Crystal; Space group; System; Method; Remark; Result
BaOsN2; I-42d, tetragonal; no spin; r2SCAN; -; volume per atom 16.3 Å^3/atom
Ca3Mn6NiAs6; P1, triclinic; -; r2SCAN+rVV10; -; volume per atom 19.9 Å^3/atom
fluorite-type barium difluoride; -; at 10 GPa; PBEsol; doubtful; harmonic mean of the directional hole effective masses 2.968 m₀
kappa-Fe3AlC; -; -0.75% uniaxial strain along [001]; PBEsol; -; volume per atom 10.2 Å^3/atom
B2NP; P3m1, trigonal; at 4.5 GPa; PBEsol; -; lowest zone-centre optic mode frequency (negative when imaginary) 264.0 1/cm
Na2Mn3I8; R-3m, rhombohedral; -; r2SCAN+U; -; "largest site-resolved magnetic moment 4.65 Bohr magnetons; net magnetization 0.00 T; energy advantage of parallel spin alignment over the best alternative arrangement -1 meV per magnetic atom"
A15 Ta3Si; Pm-3n; -; PBEsol; -; volume per atom 16.3 Å^3/atom
Rb2LiTlF6; Fm-3m; -; r2SCAN; -; "rigidity modulus 21 GPa; elastic modulus (E) 55 GPa"